DFT results

* FeGe₂NaO₆ pyroxene: r2SCAN+U energy above the ground-state hull 0.0 meV/atom, calculated density 4.52 g cm⁻³
* double perovskite Ca₂CrMoO₆: r2SCAN+U Cr quadrupolar coupling magnitude 12.0 MHz, highest NQR transition frequency for Cr 6.01 MHz, main component V_zz of the EFG tensor at Mo 10.9 ×10²¹ V/m², η_Q(Mo) 0.10, Mo quadrupolar coupling magnitude 5.78 MHz, highest NQR transition frequency for Mo 1.73 MHz
* AgSnY (space group P6̄2m): DFT-r2SCAN Fermi-level density of states g(E_F) in the presence of SOC 0.14 per eV per atom
* Fe4Ni15Ru (space group P4/mmm): DFT-r2SCAN mean atoms-in-molecules (AIM) charge on Fe 0.52 e, mean atoms-in-molecules (AIM) charge on Ni -0.14 e, mean atoms-in-molecules (AIM) charge on Ru -0.05 e
* AgLaNZr (space group Cmcm), +2% biaxial strain in the (100) plane, other dimensions held: vdW-DF-C09 DOS near E_F (about ±0.2 eV) 0.649 states/eV per atom
* BGaPt₃ (space group R32): DFT-r2SCAN resistivity × MFP, worst axis 31.4 ×10⁻¹⁶ Ω m²
* ordered K₁.₅Na₀.₅O (space group P4̄m2): DFT-HSE06 E_form -1.00 eV/atom
* Cu₂NiSn (space group P4/mmm): optB88-vdW wavenumber of the lowest-lying optical phonon at the Brillouin zone centre (negative if imaginary) 118.7 cm⁻¹
* Ge₂Se₂SnTe (space group Cmc2₁): r2SCAN+rVV10 shifted to the HSE06 gap theoretical absorption onset energy minus bandgap 0.07 eV, direct optical absorption onset E_onset at 10 μm⁻¹ 0.99 eV, direct absorption coefficient at 589 nm 98 per μm, ideal solar cell efficiency for a 0.5 μm thick absorber with direct absorption only 24.1 %
* AsB₂P (space group I4̄2d), p-type conduction: HSE06 with spin–orbit coupling largest ratio of power factor to scattering time at 300 K 11 ×10¹⁰ W/(m K² s), largest ratio of power factor to scattering time at 600 K 36 ×10¹⁰ W/(m K² s), largest ratio of power factor to scattering time at 900 K 67 ×10¹⁰ W/(m K² s)
* CuLi₂S₄Ta (space group P4̄2m), temperature: 300: Boltzmann equation in PET-MAD, on a structure that the potential relaxed and DFT didn't average phonon thermal conductivity at 300 K from Boltzmann transport with an ML potential 4.43 W/m-K, maximum directional lattice thermal conductivity κ_lat at T = 300 K (BTE with MLIP force constants) 8.56 W/m-K, smallest principal value of the MLIP-based BTE lattice thermal conductivity tensor at 300 K 2.37 W/m-K, ratio of maximum to minimum directional lattice thermal conductivity at 300 K from the Boltzmann transport equation with a machine learning interatomic potential 3.61, average isotopically pure lattice thermal conductivity at 300 K (BTE, machine-learning potential) 4.45 W/m-K, mean frequency-normalised phonon linewidth at 300 K from MLIP-based Boltzmann transport 4.84 %
* AsSi₂Ti₆ (space group P6̄2m): DFT-r2SCAN basal-plane ρ_e-ph at 300 K 65.53 micro-ohm cm, phonon-limited electrical resistivity ρ_c at 300 K 15.02 micro-ohm cm, electron-phonon coupling constant λ 0.144, electron mean free path (EMFP) at 300 K 10.13 nm
* Cr₂Se₆TeTl₂ (space group C2/m): r2SCAN+rVV10 hole effective mass at 7° from [101] 0.19 m_0, b-axis hole mass m_h,b 1.4 m_0, hole effective mass at 17° from [101̄] 1.5 m_0
* Au₃La₂Zn₅ (space group Ibam): DFT-r2SCAN mean atoms-in-molecules (AIM) charge on La 1.64 e, mean atoms-in-molecules (AIM) charge on Au -1.15 e, mean atoms-in-molecules (AIM) charge on Zn 0.03 e
* Ga₂S₅Si (space group Pc): r2SCAN+rVV10 calculated density 3.16 g cm⁻³, E_hull (compound itself excluded from the hull) 29 meV/atom, atomization energy per atom 4.05 eV/atom
* Au₄Cu₃Ni₂ (space group I4/mmm): DFT-r2SCAN calculated density 14.45 g cm⁻³, E_hull (compound itself excluded from the hull) 46 meV/atom, atomization energy per atom 3.85 eV/atom, density of states at the Fermi level 0.52 per eV per atom